DFT results

Li₈SrCd₄ [I4/mmm] | r²SCAN | DOS at E_F: 0.44 per eV per atom
Ba2Ca2Sb2Se [I4/mmm] | MN12-SX | conduction-band effective mass: 0.34 m_e
AuNbS₃ [P2₁/m] | r²SCAN+rVV10 | energy above the ground-state hull: 83 meV per atom | E_coh: 4.67 eV/atom | ρ_calc: 6.06 g/cc | DFT+SOC formation energy: -0.699 eV/atom
RhPd₈Au₂ [C2/m] | r²SCAN + spin-orbit coupling | magnetic anisotropy field H_K: 1.5 T | dimensionless magnetic hardness (κ): 1.63 | theoretical limit of the magnetic energy product (BH)_max: 17 kJ/m³ | μ₀M_spin: 0.29 T
NaCuAl2Si [P4/nmm] | r²SCAN | formation energy per atom: -0.09 eV/atom
NdPd₂O₄ [I4₁/a] | r²SCAN | imaginary part of the interband dielectric function at 0.5 eV: 9.7 | imaginary part of the interband dielectric function at 0.75 eV: 4.1 | imaginary part of the interband dielectric function at 1 eV: 3.2 | imaginary part of the interband dielectric function at 1.25 eV: 3.3 | imaginary part of the interband dielectric function at 1.5 eV: 2.0 | imaginary part of the interband dielectric function at 2 eV: 0.71
Ba₄SrB₃N₆ [Im3̄m] | r²SCAN | Ba 5d PDOS at E_F (states/eV/Ba atom): 1.56 | Sr 4d PDOS at E_F (states/eV/Sr atom): 1.06 | B 2p PDOS at E_F (states/eV/B atom): 0.32 | N 2p PDOS at E_F (states/eV/N atom): 0.084
La₂NiGeO₆ [R3̄], (011̄5)-oriented surface | r²SCAN | γ_surf: 1.35 J/m^2
CaPdZn₁₁ [C2/m] | r²SCAN | NN Pd–Zn separation: 2.56 Å | NN Zn–Zn separation: 2.56 Å | NN Ca–Zn separation: 3.14 Å
Mg₄TeSe₂S [P4̄m2], thulium dopant on a magnesium site (TmMg), site 2g at 0 0.5 0.61, in the growth that favours it most | r²SCAN+rVV10 with HSE06 band edges (remark: further charges may be stable) | defect formation energy of the +1 charge state for E_F at the valence band edge: -0.96 eV | defect formation energy of the 0 charge state for E_F at the valence band edge: 1.31 eV | defect formation energy of the -1 charge state for E_F at the valence band edge: 4.58 eV
Ba₃Zn₂In₂Sn₄ [P3̄m1] | r²SCAN | density of states at the Fermi level with spin-orbit coupling: 0.09 per eV per atom
KAgPCl6 [C2] | r²SCAN | ρ_calc: 2.615 g/cc | ⟨d_NN⟩: 2.396 Å | cell parameter a: 7.841 Å | b: 10.75 Å | lattice angle β of the conventional cell: 112.9 deg | mean bond length between the P site and its 6 nearest neighbours: 2.347 Å
2H delafossite silver cobalt oxide, native silver interstitial (Agᵢ), in the growth that favours it most | r²SCAN with HSE06 band edges | defect formation energy of the +1 charge state for E_F at the valence band edge: 3.55 eV
LiTlCl₄ [P4̄2c] | r²SCAN+rVV10 shifted to the HSE06 gap | static index of refraction (electronic only): 1.83 | ε_∞: 3.35 | n(589 nm): 1.89 | Δn (long-wavelength limit): 0.006 | birefringence value (Δn) at λ = 589 nm: 0.005 | constringence: 17
MgIn2Br3Cl [Immm] | HSE | calculated smallest direct band-gap energy E_g,dir: 3.28 eV | bandgap calculated with spin–orbit coupling (SOC): 3.25 eV
Mg3Au4Zn2 [C2/m] | r²SCAN (remark: metallic, and in good metals electrons carry most of the heat) | B/G ratio: 3.84 | longitudinal sound velocity: 3.33 km s⁻¹ | S-wave velocity V_S: 1.47 km s⁻¹ | mean acoustic wave velocity: 1.65 km s⁻¹ | Debye temp.: 192 K | κ_L,min: 0.53 W/mK